First-principles data

Compound; Space group; Case; Method; Remark; Result
Fe4InRh5; P4/mmm, No. 123; -; DFT-r2SCAN; -; "field gradient Vzz (In) -5.40 ×10²¹ V/m²; field gradient's asymmetry (In) 0.00; quadrupole coupling size (In) 101 MHz; highest NQR line (In) 16.8 MHz"
zirconium silicon yttrium oxide glass (Si/(Zr+Si+Y) = 0.29, Y/(Zr+Si+Y) = 0.28); -; -; r²SCAN+rVV10; "a learned potential made the glass; this method failed its lab check; its conductivities tend to be low"; Allen-Feldman thermal conductivity (600 K) 0.985 W/(m K)
B6Mg3O14Zr; Cm, No. 8; -; DFT-HSE06; -; theoretical least direct gap 5.69 eV
CaO2; Immm; electrons; HSE06 with spin–orbit coupling; -; "highest power factor over relaxation time (300 K) 14 ×10¹⁰ W/(m K² s); highest power factor over relaxation time (600 K) 45 ×10¹⁰ W/(m K² s); highest power factor over relaxation time (900 K) 77 ×10¹⁰ W/(m K² s)"
TaVIr2; P4/mmm; -; DFT-r2SCAN; -; "field gradient Vzz (V) -1.01 ×10²¹ V/m²; field gradient's asymmetry (V) 0.07"
Ge3Ir2Y3; Cmcm, No. 63; -; DFT-r2SCAN; -; "mean Bader basin volume (Y) 15.4 Å³; mean Bader basin volume (Ir) 25.5 Å³; mean Bader basin volume (Ge) 21.3 Å³"
Ag5Mg6Pt; Cmmm, No. 65; -; DFT-r2SCAN; -; "permittivity at 633 nm (ε1) -14; permittivity at 633 nm (ε2) 13"
AlTaO4; I41md; Cl on O's site, site 8b at 0 0.2 0.25; r²SCAN with HSE06 band edges; further charges may be stable; "transition level above valence band (+1/0) 3.55 eV; transition level below conduction band (+1/0) 0.72 eV"